When In0.0625Ga0.9375As0.8125P0.1875/Al0.125Ga0.875As on GaAs(001) is calculated with HSE06 + SOC, the electron barrier from In0.0625Ga0.9375As0.8125P0.1875 into Al0.125Ga0.875As is 0.040 eV, the hole barrier from In0.0625Ga0.9375As0.8125P0.1875 into Al0.125Ga0.875As is 0.006 eV, the calculated band gap of In0.0625Ga0.9375As0.8125P0.1875 is 1.393 eV and the calculated band gap of Al0.125Ga0.875As is 1.439 eV.
When the CdSe/Cd0.5625Mg0.4375S0.6875Se0.3125 heterojunction, (001) orientation, at the in-plane lattice constant of Zn0.125Cd0.875Se is calculated with HSE06 + SOC, the electron barrier from CdSe into Cd0.5625Mg0.4375S0.6875Se0.3125 is 0.599 eV, the hole barrier from CdSe into Cd0.5625Mg0.4375S0.6875Se0.3125 is 0.530 eV, the calculated band gap of CdSe is 1.37 eV and the calculated band gap of Cd0.5625Mg0.4375S0.6875Se0.3125 is 2.50 eV.
We ran a dielectric-dependent hybrid + SOC on the SrZrO3/LaLuO3 heterojunction, (001) orientation, at the in-plane lattice constant of LaLuO3 (remark: this method failed a lab check: barrier for electrons) and found that its electron barrier from SrZrO3 into LaLuO3 is 1.525 eV.
When the Si1−xGex (x = 0.90625)/MgS heterojunction, (110) orientation, at the in-plane lattice constant of Ge is calculated with HSE06 + SOC (remark: this method failed a lab check: barrier for electrons), the electron barrier from Si0.09375Ge0.90625 into MgS is 0.477 eV.